{"formula": "Pb3Hg2S2Te3", "sg": "No. 8", "xc": "GGA-PBEsol", "conventional cell volume [Å³]": 567.3, "number of atoms in the cell": 20, "volume per atom [Å³]": 28.36}
{"formula": "Na2NbSbO6", "sg": "R-3", "xc": "r²SCAN", "volume of the unit cell (hexagonal axes) [Å³]": 349.8, "number of atoms in the cell": 30, "volume per atom [Å³]": 11.66}
{"formula": "MoF4", "sg": "No. 136", "xc": "r2SCAN+U+rVV10", "volume of the conventional unit cell (20 atoms) [Å³]": 264.8}
{"formula": "Ti5ZnSn2", "sg": "No. 139", "xc": "r²SCAN", "cell volume [Å³]": 283.6, "number of atoms in the cell": 16, "volume per atom [Å³]": 17.73}
{"formula": "Ca4As2ClI", "sg": "No. 166", "xc": "GGA-PBEsol", "unit-cell volume (hexagonal axes, 24 atoms) [Å³]": 667.6}
{"formula": "La2TaAsO8", "sg": "No. 8", "xc": "MACE-MPA-0 (machine-learned potential)", "cell volume V (24 atoms) [Å³]": 317.0}
{"formula": "K2RhCl2F4", "sg": "No. 139", "xc": "r²SCAN", "conventional cell volume [Å³]": 348.5, "number of formula units Z": 2}
{"formula": "Rb2CoSe2F", "sg": "No. 164", "xc": "r2SCAN+rVV10", "cell volume V (12 atoms) [Å³]": 260.6}
{"formula": "Bi2AlS4Cl", "sg": "C2/m", "xc": "vdW-DF3-opt1", "remark": "doubtful: it relaxed to a cell whose proportions differ from the given one's by over 8%", "unit cell volume (Z = 2) [Å³]": 349.0, "volume per atom [Å³]": 21.81}
{"formula": "NiAg2Al5", "sg": "No. 25", "xc": "EAM (force field)", "remark": "doubtful: it relaxed to a cell whose proportions differ from the given one's by over 8%", "unit-cell volume [Å³]": 128.9, "number of atoms in the cell": 8, "volume per atom [Å³]": 16.11}
{"formula": "BiAsSe3", "sg": "Pnma", "xc": "r2SCAN+D4", "unit cell volume [Å³]": 545.0, "number of formula units Z": 4}
{"formula": "Cd3ZnS4", "sg": "No. 121", "xc": "r²SCAN", "unit-cell volume [Å³]": 380.5, "number of formula units Z": 2, "volume per atom [Å³]": 23.78}
{"formula": "monoclinic InVO4", "sg": "No. 12", "xc": "SevenNet-l3i5 (machine-learned potential)", "unit cell volume (48 atoms) [Å³]": 695.8}
{"formula": "Hf3WN4", "sg": "No. 65", "xc": "HSE", "conventional cell volume [Å³]": 178.4, "number of atoms in the cell": 16, "volume per atom [Å³]": 11.15}
{"formula": "Hf4S7Se", "sg": "No. 160", "xc": "GGA-PBE", "unit cell volume (hexagonal axes, 36 atoms) [Å³]": 856.2}
{"formula": "AgCu2MnSe4", "sg": "No. 1", "xc": "r²SCAN", "cell volume V [Å³]": 356.3, "number of atoms in the cell": 16}
{"formula": "InGaAsSb", "sg": "No. 25", "xc": "SevenNet-0 (machine-learned potential)", "unit cell volume [Å³]": 119.2, "number of atoms in the cell": 4}
{"formula": "Co8Ni3Cu3", "sg": "No. 123", "xc": "r²SCAN", "unit cell volume [Å³]": 152.2, "number of formula units Z": 1}
{"formula": "Ca2Ga2O5", "sg": "Ima2", "xc": "Hartree-Fock", "cell volume (Z = 4) [Å³]": 440.0}
{"formula": "PtSi2As2", "sg": "No. 59", "xc": "r²SCAN", "unit cell volume [Å³]": 211.9, "number of atoms in the cell": 10}
{"formula": "Y4Cu2ZnAl", "sg": "No. 166", "xc": "r²SCAN", "volume of the unit cell (hexagonal axes) [Å³]": 531.8, "number of formula units Z": 3, "volume per atom [Å³]": 22.16}
{"formula": "In2SbP", "sg": "No. 115", "xc": "MACE-MPA-0 (machine-learned potential)", "volume of the conventional unit cell [Å³]": 124.8, "number of formula units Z": 1, "volume per atom [Å³]": 31.19}
{"formula": "MoH", "sg": "P42/mmc", "xc": "rev-vdW-DF2", "unit cell volume (4 atoms) [Å³]": 38.10}
{"formula": "ScAuLiAl", "sg": "F-43m", "xc": "GGA-PBEsol", "volume of the conventional unit cell (Z = 4) [Å³]": 258.0}
{"formula": "LiSnSb", "sg": "P4/nmm", "xc": "r²SCAN", "unit cell volume [Å³]": 145.8, "number of formula units Z": 2}
{"formula": "AuCoPd2As2", "sg": "P-4m2", "xc": "r²SCAN", "unit cell volume (Z = 1) [Å³]": 95.49}
{"formula": "HfSi4C5", "sg": "No. 82", "xc": "r²SCAN", "unit cell volume (20 atoms) [Å³]": 226.5}
{"formula": "Mg2Ni4C", "sg": "I41/amd", "xc": "r²SCAN", "unit cell volume (28 atoms) [Å³]": 324.3}
{"formula": "CuAl3", "sg": "No. 166", "xc": "GGA-PBEsol", "cell volume V (hexagonal axes) [Å³]": 179.7, "number of atoms in the cell": 12, "volume per atom [Å³]": 14.98}
{"formula": "CaPbSe2", "sg": "No. 123", "xc": "WC", "volume of the unit cell (4 atoms) [Å³]": 109.7, "volume per atom [Å³]": 27.41}
{"formula": "La2NiSi", "sg": "No. 160", "xc": "r²SCAN", "volume of the conventional unit cell (hexagonal axes, 12 atoms) [Å³]": 338.9}
{"formula": "CoCu3", "sg": "No. 187", "xc": "EAM (force field)", "unit cell volume [Å³]": 47.01, "number of formula units Z": 1, "volume per atom [Å³]": 11.75}